Crystal; Space group; Case; Method; Remark; Result
NaYbSiO₄; Pnma, no. 62; at a temperature of 300 K; DFT (r2SCAN); -; "cutoff frequency for 50% of the phonon heat transport in 100 nm grains 73 cm-1; cutoff frequency for 90% of the phonon heat transport in 100 nm grains 193 cm-1"
Rb₃MnCl₆; P2₁/c, no. 14; -; r2SCAN+U+rVV10 shifted to the HSE06 gap; -; "theoretical blueshift of the absorption onset from the bandgap 0.12 eV; lowest photon energy with direct absorption coefficient α_dir ≥ 10 μm⁻¹ 3.26 eV; α_direct at λ = 589 nm 0.00 per μm; photovoltaic efficiency limit of a 0.5 μm film from direct optical transitions 11.3 %"
ordered Cs₀.₅K₀.₅SH; Pm, no. 6; -; r2SCAN+rVV10; -; "electron density-of-states effective mass 0.45 m₀; CB effective density of states at 300 K 7.7e+18 cm⁻³; energy of the next conduction band above the lowest one 0.30 eV; effective mass of a hole (m*_h) 1.7 m₀; density of states effective mass of holes 3.3 m₀; valence-band effective DOS at 300 K 1.5e+20 cm⁻³"
GaAl₅N₅P; Cm, no. 8; neutral V_Al (site 2 of 5), 36-atom supercell; SOGGA; -; "theoretical widest band gap in the vicinity of the Fermi level 1.339 eV; theoretical HOMO-LUMO energy gap ΔE_HL 0.000 eV"
tetragonal AgInSe₂(103)/tetragonal MgGeAs₂(100) interface; -; -; r2SCAN+rVV10; -; "interface separation energy 1.00 J/m²; minimum atom–atom distance between film and substrate 2.41 angstrom; interface dipole potential step ΔV 1.41 eV"
TlBiVBr₆; P3̄1c, no. 163; -; r2SCAN+U+rVV10; -; "energy above hull (E_hull) 42 meV/atom; density ρ 5.11 g/cm³; heat of formation with spin-orbit effects included -0.892 eV atom⁻¹"
MoNi2Cu; P4/mmm; Co substituting for Ni, 1 in 16; r2SCAN+rVV10; -; average DOS within approximately ±0.4 eV of the Fermi level 0.778 states/eV per atom
CaAl2O4; P21/c; holes; HSE06 + spin-orbit coupling; The holes are so heavy that they may hop rather than move in bands, which the calculation assumes; "thermopower at 900 K for a doping level of 1e+18 cm⁻³ 878 μV K⁻¹; thermopower at 900 K for a doping level of 1e+19 cm⁻³ 680 μV K⁻¹; thermopower at 900 K for a doping level of 1e+20 cm⁻³ 482 μV K⁻¹; thermopower at 900 K for a doping level of 1e+21 cm⁻³ 285 μV K⁻¹"